MgHfO3 (Pnma, #62) by MACE-MPA-0 (machine-learned potential) => volume of the unit cell 229.8 Å³, number of formula units Z 4
TbScO3 (Pnma) by rev-vdW-DF2 => volume of the unit cell (20 atoms) 246.6 Å³, volume per atom 12.33 Å³
YScCSe (R3m) by r2SCAN => volume of the unit cell (hexagonal axes, Z = 3) 219.1 Å³
TlSn2VCl8 (P-1, #2) by r2SCAN+U+rVV10 => volume of the unit cell (Z = 1) 320.5 Å³
Sc12Co6Sb (Im-3, #204) by r2SCAN => volume of the unit cell (Z = 2) 725.0 Å³
BaPdO3 (P63mc, #186) by OFR2 => volume of the unit cell (10 atoms) 147.7 Å³, volume per atom 14.77 Å³
BaAu6Si (R-3m, #166) by r2SCAN => volume of the unit cell (hexagonal axes) 532.8 Å³, number of formula units Z 3
beta-InSe by PBE+D3(BJ) => volume of the unit cell (Z = 4) 236.7 Å³, volume per atom 29.59 Å³
Heusler LiAg2Sn (Fm-3m, #225) by PBEsol => volume of the unit cell (Z = 4) 280.7 Å³
In3GaAs4 (R3m) by r2SCAN => volume of the unit cell (hexagonal axes) 649.9 Å³, number of atoms in the cell 24
Ti8Mg3Cd (C2/m, #12) by HSE06 => volume of the unit cell 445.2 Å³, number of formula units Z 2
B2 IrAl (Pm-3m) by LAK => volume of the unit cell 27.06 Å³, number of atoms in the cell 2, volume per atom 13.53 Å³
CsNaSb2S4 (P2/c) by r2SCAN+rVV10 => volume of the unit cell 468.6 Å³, number of atoms in the cell 16, volume per atom 29.29 Å³
AlOCl (Pmmn) by HSE06+D3 => volume of the unit cell (Z = 2) 86.70 Å³
ZrNbSe4 (P2/m, #10) by r2SCAN+rVV10 => volume of the unit cell (Z = 1) 142.2 Å³
MgCaTe2 (P4/mmm, #123) by HSE06 => volume of the unit cell (Z = 1) 118.0 Å³
MgFe2As2 (P-4m2, #115) by r2SCAN => volume of the unit cell 99.60 Å³, number of formula units Z 1, volume per atom 19.92 Å³
LaSbIn2O6 (P-3m1, #164) by PET-OMAD-S (machine-learned potential) => volume of the unit cell (Z = 1) 152.5 Å³, volume per atom 15.25 Å³
Mn3RhSi (P21, #4) by PBE => volume of the unit cell (Z = 4) 259.0 Å³, volume per atom 12.95 Å³
Mg2Co6C (Fm-3m, #225) by PBEsol => volume of the unit cell 389.5 Å³, number of formula units Z 4
LaYInZn (F-43m) by MACE-MPA-0 (machine-learned potential) => volume of the unit cell 433.2 Å³, number of formula units Z 4
InGaPBi (P3m1, #156) by PBEsol => volume of the unit cell (4 atoms) 113.1 Å³
RbCe3HgO7 (C2/m, #12) by r2SCAN => volume of the unit cell (Z = 4) 833.3 Å³
Pb2HfTiO6 (P4/mmm) by MACE-MPA-0 (machine-learned potential) => volume of the unit cell 135.1 Å³, number of formula units Z 1
orthorhombic BeSiN2 (Pna21, #33) by HSE06 => volume of the unit cell (Z = 4) 132.5 Å³
InSnSe (R-3m, #166) by rev-vdW-DF2 => volume of the unit cell (hexagonal axes, 18 atoms) 583.1 Å³
V5Zn (Cmmm, #65) by r2SCAN+SOC => volume of the unit cell (Z = 2) 159.8 Å³
Mn2AlP2 (Cmmm, #65) by PBE => volume of the unit cell (10 atoms) 157.4 Å³
Y5Si3O12N (P21/m) by r2SCAN => volume of the unit cell 516.6 Å³, number of formula units Z 2
NaN3 (P4/mmm, #123) by LDA => volume of the unit cell (Z = 1) 49.75 Å³, volume per atom 12.44 Å³
ZrSe2 (P42/nmc, #137) by PET-OMAD-S (machine-learned potential) => volume of the unit cell (Z = 2) 139.8 Å³
Cu (Fm-3m) by LDA => volume of the unit cell 43.45 Å³, number of atoms in the cell 4